Simulation summary

* Ti₃VCo₄ (P4/mmm): DFT-r2SCAN hull distance 4 meV/atom, atomization energy per atom 5.04 eV atom⁻¹, DOS at the Fermi level 0.52 per eV per atom, γ_band 9.84 mJ/(mol K²), mass density 6.87 g cm⁻³
* Co₃Ni₃Rh₂ (Pmmn): DFT-r2SCAN hull distance 2 meV/atom, atomization energy per atom 4.90 eV atom⁻¹, DOS at the Fermi level 0.68 per eV per atom, γ_band 12.88 mJ/(mol K²), mass density 10.01 g cm⁻³